Formula  Symmetry  Theory  Result
SrPbBi2TiNb2O12  I4mm  DFT-r2SCAN  volume of the conventional unit cell 497.4 Å³; number of atoms in the cell 38
Al2Ga2P2BiSb  Pmm2, No. 25  LAK  volume of the conventional unit cell 209.4 Å³; number of atoms in the cell 8
CsKNa2Te2  P4mm  DFT-PBEsol  volume of the conventional unit cell 221.6 Å³; number of formula units Z 1
MnOs3  Pmma  DFT-r2SCAN  volume of the conventional unit cell 109.4 Å³; number of atoms in the cell 8
Al7P4Sb3  R3m, No. 160  DFT-PBEsol  volume of the conventional unit cell (hexagonal axes) 1008 Å³; number of atoms in the cell 42
La2AlSbTe6  Cm  HSE06+D3(BJ)  volume of the conventional unit cell (20 atoms) 669.6 Å³
BAl3N4  P3m1, No. 156  DFT-PBE  volume of the conventional unit cell 76.27 Å³; number of atoms in the cell 8
Ti6Ir7Ga16  Fm-3m, No. 225  DFT-r2SCAN  volume of the conventional unit cell (Z = 4) 1783 Å³
Cd3Zn2Sn  P4/mmm  DFT-PBEsol  volume of the conventional unit cell (Z = 1) 118.9 Å³; volume per atom 19.81 Å³
Ru2SbAsS2  P21, No. 4  DFT-r2SCAN  volume of the conventional unit cell (Z = 2) 210.0 Å³
HfZrGe2O8  Cm, No. 8  DFT-r2SCAN  volume of the conventional unit cell 293.3 Å³; number of formula units Z 2; volume per atom 12.22 Å³
MgPd5P  P4/mmm, No. 123  PET-OMat-S (machine-learned potential)  volume of the conventional unit cell (7 atoms) 108.0 Å³
InGaAl2P4  Cm, No. 8  DFT-PBEsol  volume of the conventional unit cell 344.1 Å³; number of formula units Z 2; volume per atom 21.50 Å³
GeSb2Se4  I-4m2  PET-OMAD-S (machine-learned potential)  volume of the conventional unit cell (Z = 2) 353.8 Å³
chalcopyrite MgGeAs2  -  DFT-PBEsol  volume of the conventional unit cell 394.3 Å³; number of formula units Z 4
rutile FeF2  -  rev-vdW-DF2  volume of the conventional unit cell (6 atoms) 72.96 Å³; volume per atom 12.16 Å³
In2Ga5P7  R3m, No. 160  PET-OMAD-S+D3(BJ) (machine-learned potential)  volume of the conventional unit cell (hexagonal axes, Z = 3) 881.3 Å³
ordered SbSe0.5S1.5  Cm, No. 8  PET-OMat-S+D3(BJ) (machine-learned potential)  volume of the conventional unit cell (24 atoms) 565.3 Å³
Rb2AgBiSe4  Fddd, No. 70  r2SCAN+rVV10  volume of the conventional unit cell (Z = 8) 1990 Å³; volume per atom 31.09 Å³
NaLiH4O2Cl2  Cmcm  SevenNet-0 (machine-learned potential)  volume of the conventional unit cell 522.2 Å³; number of formula units Z 4
Cd3HgS3Te  Pc, No. 7  DFT-PBEsol  volume of the conventional unit cell (16 atoms) 431.2 Å³; volume per atom 26.95 Å³
In2SbAs  I-42m, No. 121  DFT-r2SCAN  volume of the conventional unit cell 1015 Å³; number of formula units Z 8
delta1-MoN  -  DFT-PBE  volume of the conventional unit cell (2 atoms) 20.47 Å³
Ba2TiRuO6  P4/mmm, No. 123  DFT-PBEsol  volume of the conventional unit cell (10 atoms) 125.5 Å³
TaOs4Al3  P4/mmm, No. 123  DFT-r2SCAN  volume of the conventional unit cell (Z = 1) 113.1 Å³
Cu2WSe4  I-42m  vdW-DF-cx  volume of the conventional unit cell 322.4 Å³; number of atoms in the cell 14; volume per atom 23.03 Å³
Fe11O16  Pm, No. 6  r2SCAN+U  volume of the conventional unit cell (Z = 1) 300.5 Å³
Mg14ZnVO16  P4/mmm, No. 123  r2SCAN+U  volume of the conventional unit cell (Z = 1) 300.2 Å³
C14H10B2Cl4O4  P-1, No. 2  DFT (LDA)  volume of the conventional unit cell (Z = 1) 372.2 Å³
CdZnTe2  Pm  DFT-PBEsol  volume of the conventional unit cell 495.1 Å³; number of formula units Z 4
RbHg3Cd3GeAs3S12  R3, No. 146  r2SCAN+rVV10  volume of the conventional unit cell (hexagonal axes, Z = 3) 1746 Å³
CdLaCuAsP  Cm, No. 8  PET-OMAD-S (machine-learned potential)  volume of the conventional unit cell 643.8 Å³; number of atoms in the cell 30